We ran r2SCAN on Pd2PtSb4 (space group C2/m) and found that its shear elastic modulus is 36.5 GPa, its E-modulus is 97.5 GPa, its Poisson coefficient is 0.34, its mass density is 9.58 g/cc, its hydrostatic bulk modulus is 98.7 GPa and its universal anisotropy index (5G_V/G<sub>R</sub> + K<sub>V</sub>/K<sub>R</sub> − 6) is 0.65.
When SnLa<sub>2</sub>CaO<sub>6</sub> (space group R3, rhombohedral) is calculated with r2SCAN (remark: without LO-TO splitting), the highest optical phonon frequency at Γ is 639 cm^-1.